Ta6Ni16Ge7C in Fm-3m
functional: r2SCAN
remark: the magnetic order is undecided
site magnetic moment (max.): 0.10 μ_B
magnetization: 0.03 T
unsigned degree of spin polarisation at E_F: 28 %
energy of the lowest non-ferromagnetic order relative to the ferromagnetic state: 1.8 meV per magnetic atom